DFT results

| crystal | symmetry | system | functional | remark | result |
|---|---|---|---|---|---|
| Zr3VSe6 | R-3 | - | r²SCAN | - | intraband plasma frequency 2.75 eV; root-mean-square Fermi velocity 4.10 ×10⁵ m/s; resistivity–mean free path product (ρλ) 26.9 ×10⁻¹⁶ Ω m²; minimum unscreened plasma frequency 0.68 eV; highest plasma frequency ωp in any direction 3.33 eV; ρλ product along the best axis 18.3 ×10⁻¹⁶ Ω m² |
| Rb2MnNp2Te6 | C2/m | - | r2SCAN+rVV10 | - | rubidium 4p occupation number per atom 6.0; barycentre of the filled part of the Rb 4p band referenced to the Fermi energy -11.56 eV; manganese 3d occupation number per atom 5.4; barycentre of the filled part of the Mn 3d band referenced to the Fermi energy -3.36 eV; neptunium 6d occupation number per atom 2.2; neptunium 5f occupation number per atom 4.1 |
| Co3InSnS2 | R-3m | - | r²SCAN | - | resistivity × MFP, worst axis 169 ×10⁻¹⁶ Ω m² |
| B11 TiAu(100) slab | - | terminated by half a layer of TiAu over TiAu | r²SCAN | - | outward displacement of the outermost Ti atoms relative to the slab centre -0.29 Å; outward displacement of the outermost Au atoms relative to the slab centre -0.13 Å |
| NiIr | C2/m | - | r²SCAN | - | average net Bader charge per Ni atom 0.23 e; average net Bader charge per Ir atom -0.23 e |
| Tl5Nb2S4Br9 | Immm | - | r2SCAN+rVV10 | - | formation energy per atom -0.98 eV per atom |
| GdDyCu2O2Se2 | P4mm | - | r²SCAN | 4f levels left out | distance to the convex hull 6 meV atom⁻¹; mass density 8.02 g cm⁻³; net magnetic moment excluding Dy 4f moments 0.00 μB per formula unit |
| Rh2Si on top of gallium arsenide (001) | - | - | r2SCAN with HSE06 band edges | this method failed a lab check: a barrier's change between two contacts on one III–V crystal; this method failed a lab check: a barrier's change between two nitrides or other such compounds on Si or Ge | ΦBn 0.77 eV; ΦBp 0.46 eV |
| K3ThF8 | Pm-3m | - | r²SCAN | - | formation energy per atom -3.36 eV per atom |
| HgGa4As4Se | R3m | electrons | r2SCAN + spin-orbit coupling | The undoped crystal's own electrons and holes change the coefficient by 10 μV/K or more up to 10¹⁸ per cm³ at 900 K, and the second set's often at heavier doping and lower temperature too. Those values hang on the gap, and on giving electrons and holes the same relaxation time. r2SCAN usually makes a gap too narrow. HSE06 gives these bands a gap of 0.90 eV | (S²σ/τ)_max at T = 300 K 0.78 ×10¹⁰ W/(m K² s); (S²σ/τ)_max at T = 600 K 2.7 ×10¹⁰ W/(m K² s); (S²σ/τ)_max at T = 900 K 11 ×10¹⁰ W/(m K² s) |
| BaYAgTe3 | Cmcm | substitutional Zr impurity at the Y site (ZrY), defect formation energy minimized over growth conditions | r2SCAN+rVV10 with HSE06 band edges | further charges may be stable | defect formation energy with EF halfway between the VBM and CBM 0.51 eV |
| HfCo2RuB | P4/mmm | - | r²SCAN | - | resistivity × MFP, worst axis 30.9 ×10⁻¹⁶ Ω m² |